Formula	Space group	Functional	Distance to the next valence band [eV]
CsCu3TiS4	P21/m	DFT-r2SCAN	0.00
C₄H₁₆Br₆N₂Sn	Pnnm	r2SCAN+rVV10	0.00